{"formula": "ScSrTe4Y", "sg": "P2/m", "xc": "HSE", "high-frequency dielectric constant": 7.29, "n": 2.70, "optical birefringence": 0.422, "sub-bandgap reflectance": 0.211, "electronic polarizability αe [Å³ per formula unit]": 38.7}
{"formula": "BeAl2O4 (beryllium aluminate)", "sg": "Pnma", "case": "on the r2SCAN structure", "xc": "r²SCAN with independent particles and HSE06's gap", "high-frequency dielectric constant": 2.86}
{"formula": "Rb3PO4 (rubidium phosphate)", "sg": "Pnma", "xc": "r²SCAN", "high-frequency dielectric constant": 2.42, "lattice contribution to the permittivity ε_latt": 4.26, "n": 1.56, "optical birefringence": 0.005, "sub-bandgap reflectance": 0.047, "electronic polarizability αe [Å³ per formula unit]": 11.7}
{"formula": "NH4NaMnP2O7·3H2O", "sg": "Cc", "xc": "HSE", "high-frequency dielectric constant": 2.42, "n": 1.56, "optical birefringence": 0.004, "sub-bandgap reflectance": 0.047, "electronic polarizability αe [Å³ per formula unit]": 17.0}
{"formula": "B2CaH13N3", "sg": "P2_1/c", "xc": "HSE", "high-frequency dielectric constant": 2.56, "n": 1.60, "optical birefringence": 0.017, "sub-bandgap reflectance": 0.053, "electronic polarizability αe [Å³ per formula unit]": 12.7}
{"formula": "CuGeLa3S7", "sg": "P6_3", "xc": "HSE", "high-frequency dielectric constant": 6.27, "n": 2.50, "optical birefringence": 0.042, "sub-bandgap reflectance": 0.184, "electronic polarizability αe [Å³ per formula unit]": 41.9}
{"formula": "AgInMn2Te4", "sg": "I-42m", "xc": "r²SCAN+rVV10 and PBEsol+U", "high-frequency dielectric constant": 8.63, "lattice contribution to the permittivity ε_latt": 2.26, "n": 2.94, "optical birefringence": 0.018, "sub-bandgap reflectance": 0.242, "electronic polarizability αe [Å³ per formula unit]": 43.9}
{"formula": "Ge2MgNiO6", "sg": "C2/c", "xc": "r²SCAN+U and HSE06", "high-frequency dielectric constant": 3.40, "lattice contribution to the permittivity ε_latt": 4.62, "n": 1.84, "optical birefringence": 0.039, "sub-bandgap reflectance": 0.088, "electronic polarizability αe [Å³ per formula unit]": 11.5}
{"formula": "FInO2Sn", "sg": "P4mm", "xc": "r²SCAN and r²SCAN+rVV10", "high-frequency dielectric constant": 4.49, "lattice contribution to the permittivity ε_latt": 26.1, "n": 2.12, "optical birefringence": 0.082, "sub-bandgap reflectance": 0.129, "electronic polarizability αe [Å³ per formula unit]": 9.75}
{"formula": "Cs2SiS3", "sg": "C2/m", "xc": "r²SCAN and r²SCAN+rVV10", "high-frequency dielectric constant": 3.37, "lattice contribution to the permittivity ε_latt": 3.31, "n": 1.84, "optical birefringence": 0.127, "sub-bandgap reflectance": 0.087, "electronic polarizability αe [Å³ per formula unit]": 20.5}
{"formula": "tetragonal arsenic pentoxide", "xc": "HSE", "high-frequency dielectric constant": 3.22, "n": 1.79, "optical birefringence": 0.042, "sub-bandgap reflectance": 0.081, "electronic polarizability αe [Å³ per formula unit]": 8.72}
{"formula": "Ag2CaSe4Si", "sg": "I222", "xc": "r²SCAN and r²SCAN+rVV10", "high-frequency dielectric constant": 7.08, "lattice contribution to the permittivity ε_latt": 8.12, "n": 2.66, "optical birefringence": 0.320, "sub-bandgap reflectance": 0.206, "electronic polarizability αe [Å³ per formula unit]": 30.5}
{"formula": "RhSeF", "sg": "C2/m", "xc": "HSE", "high-frequency dielectric constant": 6.83, "n": 2.61, "optical birefringence": 0.880, "sub-bandgap reflectance": 0.199, "electronic polarizability αe [Å³ per formula unit]": 7.89}
{"formula": "BaHfSeS2", "sg": "P4/mmm", "xc": "r²SCAN and r²SCAN+rVV10", "remark": "has imaginary modes", "high-frequency dielectric constant": 8.47, "n": 2.91, "optical birefringence": 0.011, "sub-bandgap reflectance": 0.239, "electronic polarizability αe [Å³ per formula unit]": 22.0, "max. polar LO freq. [cm⁻¹]": 421}
{"formula": "Ba3S4SnTe", "sg": "Cmcm", "xc": "r²SCAN and r²SCAN+rVV10", "high-frequency dielectric constant": 5.19, "lattice contribution to the permittivity ε_latt": 11.9, "n": 2.28, "optical birefringence": 0.023, "sub-bandgap reflectance": 0.152, "electronic polarizability αe [Å³ per formula unit]": 39.0}
{"formula": "Ag2Ca2F7", "sg": "C2/m", "xc": "HSE", "high-frequency dielectric constant": 9.75, "n": 3.12, "optical birefringence": 2.848, "sub-bandgap reflectance": 0.265, "electronic polarizability αe [Å³ per formula unit]": 29.1}